Computed values

- Al3ZnPa2 (space group P6_3/mmc): r2SCAN unscreened plasma energy of free electrons 3.06 eV, least unscreened plasma energy over polarisations 2.94 eV, lowest plasmon 15.38 eV, plasmonic quality −ε1/ε2 at 633 nm 0.41, sunlight absorbed by an opaque piece 33 %, daylight through a 10 nm film 22 %
- wurtz-stannite AgCd2GaS4 (010)/wurtzite-stannite Cu2CdSiSe4 (010) interface: r²SCAN+rVV10 with HSE06 band edges valence offset (film less substrate) -0.555 eV, conduction offset (film less substrate) 0.0966 eV
- C13H18N2O2S (space group P-1): r²SCAN+rVV10 distance to the next valence band 0.02 eV
- ZnCu2Ti (space group P4/mmm): r2SCAN nearest neighbours (Cu–Zn) 2.53 Å, nearest neighbours (Ti–Cu) 2.69 Å
- In3Ti2 (space group P4/m): PBEsol formation energy -0.18 eV per atom
- PtGe on CdS(000-1): r²SCAN with HSE06 band edges (remark: this method failed a lab check: a barrier's change between two contacts on one III–V crystal; this method failed a lab check: a barrier's change between two nitrides or other such compounds on Si or Ge) electron barrier 0.39 eV, hole barrier 1.77 eV
- Y2CaS4 (space group Pnma), Y monovacancy, Wyckoff 4c, x = 0.39, y = 0.25, z = 0.92, in the chemical potential limit that most favors the defect: r²SCAN with HSE06 band edges (remark: further charges may be stable) formation energy with Fermi level in mid gap 2.58 eV
- TlK2Cs3Br6 (space group C2/m): r²SCAN+rVV10 nearest neighbours (K–Br) 3.30 Å, nearest neighbours (Tl–Br) 3.34 Å, nearest neighbours (Cs–Br) 3.56 Å